We ran r2SCAN+rVV10 on Fm-3m PbF2(111) on C2/c LuNbO4(010) and found that its work of separation is 0.944 J m⁻², its shortest distance across the interface is 2.14 angstrom and its interface dipole is -1.16 eV.

We ran r2SCAN+rVV10 on Pnma PdSi(101) on Pnma Sb2Se3(101) (remark: this method failed a lab check: work of separation) and found that its work of separation is 0.91 J m⁻².

When trigonal Mg₃Sb₂(0001) grown on cubic GaAs(111)A, fit 3 is calculated with r2SCAN+rVV10, the work of separation is 0.993 J m⁻², the shortest distance across the interface is 2.65 angstrom and the interface dipole is -0.770 eV.

When cubic NaF(100) grown on cubic Na₂S(111) is calculated with r2SCAN+rVV10, the work of separation is 0.283 J m⁻², the shortest distance across the interface is 2.35 angstrom and the interface dipole is 0.142 eV.

When cubic BeSe(110) grown on cubic GaN(110) is calculated with r2SCAN+rVV10, the work of separation is 0.830 J m⁻², the shortest distance across the interface is 1.59 angstrom and the interface dipole is 0.202 eV.

We ran r2SCAN+rVV10 on R-3m TlBiS2(10-14) on Pm-3m BaZrO3(100) and found that its work of separation is 1.26 J m⁻², its shortest distance across the interface is 2.70 angstrom and its interface dipole is 0.19 eV.

When P42/mnm TaO2(100) on I-42m Cu2CdGeSe4(103) is calculated with r2SCAN+rVV10 (remark: this method failed a lab check: work of separation), the work of separation is 0.80 J m⁻².

We ran r2SCAN+rVV10 on cubic InP(110) grown on cubic BaTe(100) and found that its work of separation is 0.373 J m⁻², its shortest distance across the interface is 3.03 angstrom and its interface dipole is 0.986 eV.

We ran r2SCAN+rVV10 on tetragonal TaRu(110) grown on cubic Cu(100), fit 3 and found that its work of separation is 4.07 J m⁻², its shortest distance across the interface is 2.46 angstrom and its contact potential difference V_CPD is 0.0834 eV.

We ran r2SCAN+rVV10 on orthorhombic IrGe(011) grown on monoclinic Ba₃As₁₄(011) (remark: this method failed a lab check: work of separation) and found that its work of separation is 0.80 J m⁻².

When orthorhombic FeSe₂(010) grown on rhombohedral ZnPdF₆(011̄2) is calculated with r2SCAN+rVV10, the work of separation is 0.993 J m⁻², the shortest distance across the interface is 1.89 angstrom and the interface dipole is -2.91 eV.

We ran r2SCAN+rVV10 on I4/mcm CuAl2(211) on Pm-3m HoHg(100) and found that its work of separation is 2.88 J m⁻², its shortest distance across the interface is 2.74 angstrom and its contact potential difference V_CPD is 0.85 eV.

When tetragonal SrHCl(001) grown on SiC(110) (F4̄3m) is calculated with r2SCAN+rVV10, the work of separation is 0.27 J m⁻², the shortest distance across the interface is 2.39 angstrom and the interface dipole is -0.83 eV.

When hexagonal Zn(0001) grown on rhombohedral KLaTe₂(0001) is calculated with r2SCAN+rVV10 (remark: this method failed a lab check: work of separation), the work of separation is 0.267 J m⁻².

When P-3m1 PdTe2(0001) on R3m ZrCl2(0001), fit 2 is calculated with r2SCAN+rVV10 (remark: this method failed a lab check: work of separation), the work of separation is 0.256 J m⁻².

When cubic LiF(100) grown on tetragonal ZnCN₂(100) is calculated with r2SCAN+rVV10, the work of separation is 0.383 J m⁻², the shortest distance across the interface is 2.05 angstrom and the interface dipole is -0.938 eV.